DFT results

[DFT-LDA] MgGeCSe in R3m: unit cell volume (hexagonal axes) = 231.1 Å³, number of formula units Z = 3, volume per atom = 19.26 Å³
[HSEsol] mercury beryllium telluride (HgBe₄Te₅) in I4̄, No. 82: unit cell volume = 476.8 Å³, number of atoms in the cell = 20
[r2SCAN meta-GGA] ordered ZnZr₀.₅Ti₁.₅O₅ in Cm, No. 8: unit cell volume (32 atoms) = 382.9 Å³
[r2SCAN meta-GGA] zinc(II) selenide (ZnSe) in R3m, No. 160: unit cell volume (hexagonal axes, Z = 12) = 545.9 Å³
[r²SCAN+rVV10] LaSH in P4/nmm, No. 129: unit cell volume = 108.0 Å³, number of atoms in the cell = 6
[HSE06 hybrid DFT] Ga3AlBAs5 in Cm: unit cell volume = 416.5 Å³, number of formula units Z = 2
[r2SCAN meta-GGA] SrCa2Ga2Si2 in Immm: unit cell volume (14 atoms) = 343.8 Å³, volume per atom = 24.56 Å³
[r²SCAN+rVV10] KMgAlWO₆ in P312, No. 149: unit cell volume = 141.2 Å³, number of formula units Z = 1
[r2SCAN meta-GGA] FeCoB2 in Pmc21: unit cell volume (Z = 2) = 62.24 Å³
[r2SCAN meta-GGA] dititanium carbide (Ti₂C) in I4₁/amd, No. 141: unit cell volume (Z = 4) = 160.6 Å³
[B1WC] Mg3ZnSTeSe2 in Amm2: unit cell volume = 408.9 Å³, number of formula units Z = 2, volume per atom = 25.56 Å³
[SevenNet-0+D3(BJ) (machine-learned potential)] MgZn4CdO6 in C2: unit cell volume (Z = 2) = 307.0 Å³